Task: estimate the r2SCAN result for Ca2Rh4CuSb3 (P-4m2).
Answer: rhodium 4d occupation number per atom 8.6, occupied Rh 4d band center relative to the Fermi level -2.59 eV, copper 3d occupation number per atom 9.8, occupied Cu 3d band center relative to the Fermi level -2.57 eV, antimony 5s occupation number per atom 1.6 and occupied Sb 5s band center relative to the Fermi level -10.34 eV

Task: estimate the r2SCAN on a learned potential's paths result for Bi migration by the vacancy mechanism in Bi2O3 (P-421c) (charge: 3, path: the easiest).
Answer: barrier height for migration 0.92 eV

Task: estimate the r2SCAN result for SrCu2O2 (I41/amd).
Answer: constant-volume temperature coefficient of the bandgap at 300 K -0.55 meV/K, constant-volume zero-point band-gap renormalisation -149 meV and phonon-induced band gap shift at 300 K (fixed lattice, including zero-point motion) -266 meV

Q: What does r2SCAN+rVV10 with HSE06 band edges give for Sb_Te in BiSiTe3 (R-3) (in the growth limit that most favours this defect)?
A: The E_f(q = 0, E_F = E_VBM) is 0.89 eV and the E_f(q = -1, E_F = E_VBM) is 0.90 eV.

Task: estimate the r2SCAN result for As4Cu2Hf2Pd2Ti (Pm).
Answer: nearest-neighbour Cu–As distance 2.38 angstrom, nearest-neighbour Pd–As distance 2.50 angstrom, nearest-neighbour Ti–As distance 2.55 angstrom and nearest-neighbour Hf–As distance 2.72 angstrom

Q: What does r2SCAN give for 119Sn Mössbauer spectroscopy of Ga2In2Sn (C2/m)?
A: The Sn Mössbauer isomer shift with respect to CaSnO3 or SnO2 is 2.80 mm/s, the quadrupole splitting ΔE_Q of Sn is -0.25 mm/s, the zz component of the Sn electric-field-gradient tensor in its principal axis system is 2.96 ×10²¹ V/m² and the Sn quadrupolar asymmetry parameter η_Q is 0.44.

Task: estimate the r2SCAN+U result for BaCuF8Zn2 (P-1).
Answer: mean atoms-in-molecules (AIM) basin volume for Ba 25.1 Å^3, mean atoms-in-molecules (AIM) basin volume for Cu 9.2 Å^3, mean atoms-in-molecules (AIM) basin volume for Zn 10.3 Å^3 and mean atoms-in-molecules (AIM) basin volume for F 14.6 Å^3

Q: What does r2SCAN give for KLiZnTe2 (P3m1)?
A: The lowest zone-centre optic mode frequency (negative when imaginary) is 52.75 cm-1.

Q: What does TM give for C3MoNbTi2 (Cm) (remark: doubtful: it includes the strain energy of another functional's geometry)?
A: The formation energy per atom is -0.72 eV per atom.

Q: What does HSE06 give for C11H7ClFN3O (Cc)?
A: The calculated lowest direct bandgap is 3.30 eV and the calculated fundamental gap including spin–orbit effects is 3.30 eV.

Q: What does PBEsol give for Al2Cu2SiSr (Cmmm)?
A: The ρ_calc is 4.85 g cm⁻³ and the DOS at E_F is 0.28 per eV per atom.

Q: What does r2SCAN with HSE06 band edges give for Ge_P in Ba3P6Si4 (P2_1/m) (atomic position 2e: 0.1, 0.25, 0.41)?
A: The zero-phonon line (ZPL) for hole capture at q = -1 is 0.70 eV, the Franck-Condon shift d_FC for capture of a hole by a center of charge -1 is 0.37 eV, the average vibrational quantum for hole capture by a center of charge -1 is 26 meV, the lower limit of the Huang-Rhys parameter for hole capture at q = -1 is 14.6 and the classical activation barrier to radiationless hole capture at a centre of charge -1 is 0.07 eV.

Q: What does r2SCAN give for Pt2Si2Y3 (Cmcm)?
A: The small-sphere absorption in water over the 400–700 nm range is 19 μm²/μm³ and the small-sphere absorption in water over the 700–1350 nm range is 5.8 μm²/μm³.

Q: What does r2SCAN+U give for F6Ge2Ni (Pa-3)?
A: The ρ_calc is 3.61 g cm⁻³ and the E_hull (compound itself excluded from the hull) is 29 meV per atom.

Q: What does r2SCAN give for NiTiZn (Cmcm)?
A: The electronic density of states at the Fermi level N(E_F) is 0.48 per eV per atom.

Q: What does r2SCAN+rVV10 give for Cl5K2Sb (P2_1/c)?
A: The effective mass of electrons at an angle of 9° to the normal of the (100) plane is 1.1 m_0, the electron effective mass along the b axis is 2.1 m_0 and the electron effective mass at 9° from the c axis is 5.8 m_0.